Simulation summary

r2SCAN+rVV10 run on Sr2RhAs (P21/m) finished: states at the Fermi level = 0.10 per eV per atom
r2SCAN with spin–orbit coupling run on Al3O3N (R-3m), holes finished: Seebeck coefficient at 300 K (doping 1e+18 per cm³) = 710 μV/K, Seebeck coefficient at 300 K (doping 1e+19 per cm³) = 512 μV/K, Seebeck coefficient at 300 K (doping 1e+20 per cm³) = 317 μV/K, Seebeck coefficient at 300 K (doping 1e+21 per cm³) = 145 μV/K
r2SCAN+U and HSE06 run on NiMnO2(OH) (Cmc21) finished: largest longitudinal e = 0.45 C/m², largest longitudinal d = 3.3 pC/N, largest shear d = 4.1 pC/N, size of hydrostatic d = 1.0 pC/N, largest longitudinal g = 41.3 mV m/N, largest thickness coupling k2 = 1.3 %
r2SCAN+rVV10 with HSE06 band edges run on Sb (0001)–Sc2O3 (110) interface finished: electron barrier = 3.08 eV
r2SCAN run on FePS (P21/c) finished: energy of formation = -0.46 eV per atom
r2SCAN run on CuNbO3F (P-1) finished: bulk modulus = 94 GPa
HISS run on Sc6NiZn5 (Cmmm), (010) face, film thickness 20.8 Å finished: density of states within about 0.2 eV of the Fermi level = 0.507 states/eV per atom
r2SCAN+U+rVV10 run on Bi3Ni4ScO12 (P1) finished: net moment = 0.00 μB per atom
r2SCAN+rVV10 with HSE06 band edges run on α-SnSe (Pnma), V(Se) (remark: further charges may be stable) finished: zero phonon line (electron capture at charge +1) = 0.73 eV, relaxation energy (electron capture at charge +1) = 0.58 eV, mean phonon energy (electron capture at charge +1) = 5 meV, lower bound on the Huang Rhys factor (electron capture at charge +1) = 121.9, classical barrier to nonradiative capture (electron capture at charge +1) = 0.01 eV
r2SCAN run on Y2FeCo3 (P63/mmc) finished: nearest neighbours (Fe–Co) = 2.53 Å, nearest neighbours (Y–Co) = 2.95 Å
r2SCAN and r2SCAN+rVV10 run on ZnInAlSe4 (I-4) (remark: signs depend on the cell's orientation) finished: electrons' part of the Pockels coefficient (r41) = 2.58 pm/V, electrons' part of the Pockels coefficient (r63) = 2.57 pm/V, electrons' part of the Pockels coefficient (r13) = -0.26 pm/V, electrons' part of the Pockels coefficient (r51) = -0.26 pm/V
HSE06+D3 run on δ-AlO(OH) (Pmn21) finished: energy of formation = -2.43 eV per atom [experiment: Al2O3(H2O) (boehmite, Cmcm): formation enthalpy = -1974.8 kJ/mol (298 K)]
PBEsol run on Ba2SrP2O8 (R-3m) finished: hole mass (harmonic mean over directions) = 2.119 m_e
r2SCAN run on amorphous Ta74Si26 (remark: a learned potential made the glass; this method failed its lab check) finished: total thermal conductivity (600 K) = 8.27 W/(m K)
r2SCAN run on Ag2Ta3TeS6 (Amm2) finished: volume = 19.6 Å³ per atom
r2SCAN run on Rh2IrInB (P4/mmm) finished: mean interband ε2 from 800 to 2500 nm = 20
r2SCAN+rVV10 run on C7H6Cl4N2O2 (Cc) finished: elastic constant (C44) = 2.5 GPa, elastic constant (C55) = 3.3 GPa, elastic constant (C66) = 7.9 GPa, elastic constant (C15) = 1.6 GPa, elastic constant (C25) = 0.9 GPa, elastic constant (C35) = 1.4 GPa
r2SCAN+rVV10 run on Rb6Ba4Cu12Se13 (Im-3) finished: field gradient Vzz (Rb) = 2.52 ×10²¹ V/m², field gradient's asymmetry (Rb) = 0.42, quadrupole coupling size (Rb) = 8.13 MHz, highest NQR line (Rb) = 4.18 MHz, field gradient Vzz (Ba) = -7.26 ×10²¹ V/m², field gradient's asymmetry (Ba) = 0.00
r2SCAN run on Mg2Pd3Cu (P4/mmm) finished: resistivity times mean free path along worst axis = 21.2 ×10⁻¹⁶ Ω m²
r2SCAN run on clinopyroxene CaMgGe2O6, at T = 300 K finished: lattice thermal conductivity = 4.0 W/(m K), isotopically pure lattice thermal conductivity = 4.0 W/(m K), lattice thermal conductivity in 100 nm grains = 3.2 W/(m K), lattice thermal diffusivity = 1.6 mm²/s, isochoric heat capacity = 2.49 MJ/(m³ K), heat capacity weighted anharmonic linewidth percent of frequency = 2.2
r2SCAN+U and HSE06 run on Zn3CoAl8O16 (P-4m2) finished: static permittivity = 8.6
HSE06 run on Mo2O5 (I-4) finished: sizes of the largest moments within atomic spheres (Mo) = 1.00 μB, sizes of the largest moments within atomic spheres (O) = 0.11 μB
r2SCAN run on ScPt9Al2 (P4/mmm) finished: reflectance (450 nm) = 66 %, reflectance (550 nm) = 62 %, reflectance (633 nm) = 56 %, reflectance (650 nm) = 54 %
r2SCAN+U run on Cs3UCl8 (P63mc) finished: other spins edge below the valence band top = 0.07 eV, other spins edge above the conduction band bottom = 0.58 eV